Simulation summary

| Crystal | Symmetry | System | Functional | First-shell Co bond distance (max.) [Å] | (001) out-of-plane strain [%] |
|---|---|---|---|---|---|
| orthorhombic Ti₃MoCo₂Si₃ | Amm2, no. 38 | (001)-plane biaxial strain: -2% | DFT (r2SCAN) | 2.414 | 1.470 |